CrP₂Se₆ [No. 146], 600 K by r2SCAN+rVV10 (remark: metallic, and in good metals electrons carry most of the heat; the lattice part leaves out scattering by electrons, so may be too high) => lattice thermal conductivity 1.6 W/(m K), isotopically pure lattice thermal conductivity 1.6 W/(m K), lattice thermal conductivity in 100 nm grains 1.2 W/(m K), lattice thermal diffusivity 0.98 mm²/s, isochoric heat capacity 1.66 MJ/(m³ K), heat capacity weighted anharmonic linewidth percent of frequency 3.7
Bi₃Co₃MgNb₂ [No. 9] by r2SCAN shifted to the HSE06 gap => refractive index at 589 nm (at 9° from c) 6.07, refractive index at 589 nm (along b) 6.39, refractive index at 589 nm (nearly perpendicular to the bc plane) 6.30
Mg3Hf4Co4Cu3Sb7 [R3], (0001) surface, no spin by DFT-r2SCAN (remark: may be polar) => surface energy 1.48 J/m2
O₂Sn₃Sr₇ [No. 65] by DFT-r2SCAN => permittivity at 633 nm (ε1) 5.4, permittivity at 633 nm (ε2) 9.6